| crystal | symmetry | theory | result |
|---|---|---|---|
| Rb2NiPd2O6 | C2/m | r2SCAN+U | number of electrons in occupied 2p states per O atom 5.0; normalized first moment of the occupied O 2p projected density of states about the VBM -2.90 eV |
| Rb₂CrAs₂ | Ibam | r2SCAN+rVV10 | number of electrons in occupied 4p states per As atom 4.1; band center ε_4p − E_F of occupied As states -2.28 eV |
| C12H8B2Br2O2 | P21/c | r2SCAN+rVV10 | number of electrons in occupied 2p states per O atom 4.9; normalized first moment of the occupied O 2p projected density of states about the VBM -4.44 eV; number of electrons in occupied 4p states per Br atom 5.0; normalized first moment of the occupied Br 4p projected density of states about the VBM -2.33 eV |
| BaSrSi₄O₄N₄ | P1 | DFT (r2SCAN) | number of electrons in occupied 5p states per Ba atom 5.9; normalized first moment of the occupied Ba 5p projected density of states about the VBM -11.05 eV; number of electrons in occupied 3p states per Si atom 1.1; normalized first moment of the occupied Si 3p projected density of states about the VBM -4.50 eV; number of electrons in occupied 2p states per O atom 5.2; normalized first moment of the occupied O 2p projected density of states about the VBM -2.37 eV |
| magnesium chromate (MgCrO₄) | C2/m | DFT (r2SCAN) | number of electrons in occupied 3d states per Cr atom 3.9; normalized first moment of the occupied Cr 3d projected density of states about the VBM -3.87 eV; number of electrons in occupied 2p states per O atom 4.8; normalized first moment of the occupied O 2p projected density of states about the VBM -2.34 eV |
| La₂Pd₂SiP | P-6m2 | DFT (r2SCAN) | number of electrons in occupied 3p states per Si atom 3.1; band center ε_3p − E_F of occupied Si states -2.03 eV; number of electrons in occupied 3p states per P atom 3.8; band center ε_3p − E_F of occupied P states -3.03 eV |
| ScCuGa2 | Pnma | DFT (r2SCAN) | number of electrons in occupied 3d states per Sc atom 1.9; band center ε_3d − E_F of occupied Sc states -2.33 eV; number of electrons in occupied 3d states per Cu atom 9.7; band center ε_3d − E_F of occupied Cu states -3.86 eV; number of electrons in occupied 4s states per Ga atom 1.1; band center ε_4s − E_F of occupied Ga states -7.26 eV |
| Fr₂AgAmCl₆ | Fm-3m | r2SCAN+rVV10 | number of electrons in occupied 4d states per Ag atom 9.9; normalized first moment of the occupied Ag 4d projected density of states about the VBM -2.26 eV; number of electrons in occupied 6d states per Am atom 1.9; number of electrons in occupied 5f states per Am atom 6.3; normalized first moment of the occupied Am 5f projected density of states about the VBM -0.78 eV; number of electrons in occupied 3p states per Cl atom 5.5 |
| LiGa(BO₃)(OH)·H₂O | Cc | r2SCAN+rVV10 | number of electrons in occupied 2p states per B atom 1.0; normalized first moment of the occupied B 2p projected density of states about the VBM -3.73 eV; number of electrons in occupied 2p states per O atom 5.0; normalized first moment of the occupied O 2p projected density of states about the VBM -2.29 eV |
| MgAg₂Au₂Ga | Pmc2₁ | DFT (r2SCAN) | number of electrons in occupied 4p states per Ga atom 2.8; band center ε_4p − E_F of occupied Ga states -3.86 eV |
| K₃PuO₄ | Cmmm | r2SCAN+U | number of electrons in occupied 3p states per K atom 5.9; normalized first moment of the occupied K 3p projected density of states about the VBM -13.09 eV; number of electrons in occupied 6d states per Pu atom 1.5; normalized first moment of the occupied Pu 6d projected density of states about the VBM -2.99 eV; number of electrons in occupied 5f states per Pu atom 4.8; normalized first moment of the occupied Pu 5f projected density of states about the VBM -1.46 eV |
| K₂NaYI₆ | R3 | r2SCAN+rVV10 | number of electrons in occupied 3p states per K atom 6.0; normalized first moment of the occupied K 3p projected density of states about the VBM -12.61 eV; number of electrons in occupied 4d states per Y atom 1.8; number of electrons in occupied 5p states per I atom 5.5; normalized first moment of the occupied I 5p projected density of states about the VBM -1.04 eV |
| SrCoGa₄ | Pmma | DFT (r2SCAN) | number of electrons in occupied 3d states per Co atom 8.0; band center ε_3d − E_F of occupied Co states -1.58 eV; number of electrons in occupied 4s states per Ga atom 1.2; band center ε_4s − E_F of occupied Ga states -6.09 eV; number of electrons in occupied 4p states per Ga atom 2.2; band center ε_4p − E_F of occupied Ga states -3.22 eV |
| Y2Au4Ga3Al | P-4m2 | DFT (r2SCAN) | number of electrons in occupied 4d states per Y atom 2.0; band center ε_4d − E_F of occupied Y states -2.37 eV; number of electrons in occupied 5d states per Au atom 9.5; band center ε_5d − E_F of occupied Au states -5.42 eV; number of electrons in occupied 4s states per Ga atom 1.2; band center ε_4s − E_F of occupied Ga states -6.99 eV |
| PuSI | Pmmn | r2SCAN+rVV10 | number of electrons in occupied 6d states per Pu atom 2.0; number of electrons in occupied 5f states per Pu atom 5.3; normalized first moment of the occupied Pu 5f projected density of states about the VBM -1.11 eV; number of electrons in occupied 3p states per S atom 4.5; normalized first moment of the occupied S 3p projected density of states about the VBM -3.42 eV; number of electrons in occupied 5p states per I atom 5.2 |
| LaNi2Si | P63/mmc | DFT (r2SCAN) | number of electrons in occupied 3p states per Si atom 3.2; band center ε_3p − E_F of occupied Si states -3.49 eV |
| AuZn | P2/m | DFT (r2SCAN) | number of electrons in occupied 5d states per Au atom 9.8; band center ε_5d − E_F of occupied Au states -5.15 eV; number of electrons in occupied 3d states per Zn atom 10; band center ε_3d − E_F of occupied Zn states -7.94 eV |
| Ti₄RhIn₃ | P4/mmm | DFT (r2SCAN) | number of electrons in occupied 5p states per In atom 2.5; band center ε_5p − E_F of occupied In states -3.17 eV |
| (H₃O)₂KAlF₆ | Pa-3 | DFT (r2SCAN) | number of electrons in occupied 3p states per K atom 6.0; normalized first moment of the occupied K 3p projected density of states about the VBM -8.90 eV; number of electrons in occupied 3p states per Al atom 0.5; normalized first moment of the occupied Al 3p projected density of states about the VBM -2.55 eV; number of electrons in occupied 2p states per O atom 5.0; normalized first moment of the occupied O 2p projected density of states about the VBM -3.86 eV |
| Hf2Rh3In | P4/mmm | DFT (r2SCAN) | number of electrons in occupied 5p states per In atom 2.1; band center ε_5p − E_F of occupied In states -4.03 eV |
| MgHf₂C | P6₃/mmc | DFT (r2SCAN) | number of electrons in occupied 5d states per Hf atom 3.0; band center ε_5d − E_F of occupied Hf states -2.28 eV; number of electrons in occupied 2p states per C atom 3.3; band center ε_2p − E_F of occupied C states -3.55 eV |
| Ca₂HfSnN₄ | P2/m | DFT (r2SCAN) | number of electrons in occupied 2p states per N atom 4.5; normalized first moment of the occupied N 2p projected density of states about the VBM -2.12 eV |
| CaYRhGe₂ | C2/m | DFT (r2SCAN) | number of electrons in occupied 4p states per Ge atom 3.2; band center ε_4p − E_F of occupied Ge states -2.70 eV |
| AlVWO₆ | P-31c | r2SCAN+U | number of electrons in occupied 3p states per Al atom 0.6; normalized first moment of the occupied Al 3p projected density of states about the VBM -5.43 eV; number of electrons in occupied 3d states per V atom 3.0; normalized first moment of the occupied V 3d projected density of states about the VBM -1.91 eV; number of electrons in occupied 5d states per W atom 2.9; normalized first moment of the occupied W 5d projected density of states about the VBM -5.72 eV |
| CoPtGe2 | P21/m | DFT (r2SCAN) | number of electrons in occupied 3d states per Co atom 8.0; band center ε_3d − E_F of occupied Co states -1.76 eV; number of electrons in occupied 5d states per Pt atom 8.9; band center ε_5d − E_F of occupied Pt states -4.19 eV; number of electrons in occupied 4s states per Ge atom 1.5; band center ε_4s − E_F of occupied Ge states -9.18 eV |
| C₁₄H₂₂N₂NiO₄S₄ | P-1 | r2SCAN+rVV10 | number of electrons in occupied 2p states per N atom 3.5; normalized first moment of the occupied N 2p projected density of states about the VBM -8.14 eV; number of electrons in occupied 1s states per H atom 0.6; normalized first moment of the occupied H 1s projected density of states about the VBM -6.18 eV; number of electrons in occupied 3d states per Ni atom 8.8; normalized first moment of the occupied Ni 3d projected density of states about the VBM -1.12 eV |
| TmSnGe | Cmcm | DFT (r2SCAN) | number of electrons in occupied 5d states per Tm atom 2.2; band center ε_5d − E_F of occupied Tm states -2.46 eV; number of electrons in occupied 5s states per Sn atom 1.4; band center ε_5s − E_F of occupied Sn states -7.31 eV; number of electrons in occupied 5p states per Sn atom 2.6; band center ε_5p − E_F of occupied Sn states -2.94 eV |
| Rh₂CuZn₃ | Cmmm | DFT (r2SCAN) | number of electrons in occupied 4d states per Rh atom 8.8; band center ε_4d − E_F of occupied Rh states -2.39 eV; number of electrons in occupied 3d states per Cu atom 9.8; band center ε_3d − E_F of occupied Cu states -3.24 eV; number of electrons in occupied 3d states per Zn atom 10; band center ε_3d − E_F of occupied Zn states -7.28 eV |
| FeIn₃Ti₂O₁₀ | P2₁ | r2SCAN+U | number of electrons in occupied 3d states per Fe atom 5.6; normalized first moment of the occupied Fe 3d projected density of states about the VBM -5.58 eV; number of electrons in occupied 5s states per In atom 0.6; normalized first moment of the occupied In 5s projected density of states about the VBM -4.87 eV; number of electrons in occupied 5p states per In atom 0.7; normalized first moment of the occupied In 5p projected density of states about the VBM -3.28 eV |
| Zr₂NbGa | P4/mmm | DFT (r2SCAN) | number of electrons in occupied 4d states per Zr atom 3.1; band center ε_4d − E_F of occupied Zr states -1.45 eV; number of electrons in occupied 4d states per Nb atom 4.3; band center ε_4d − E_F of occupied Nb states -1.20 eV; number of electrons in occupied 4s states per Ga atom 1.1; band center ε_4s − E_F of occupied Ga states -6.54 eV |
| Mg₄Au₃Sn | R-3m | DFT (r2SCAN) | number of electrons in occupied 5d states per Au atom 9.8; band center ε_5d − E_F of occupied Au states -5.07 eV; number of electrons in occupied 5s states per Sn atom 1.8; band center ε_5s − E_F of occupied Sn states -7.64 eV; number of electrons in occupied 5p states per Sn atom 3.9; band center ε_5p − E_F of occupied Sn states -3.13 eV |
| LaSc6Zr2 | P-6m2 | DFT (r2SCAN) | number of electrons in occupied 4d states per Zr atom 3.1; band center ε_4d − E_F of occupied Zr states -1.17 eV |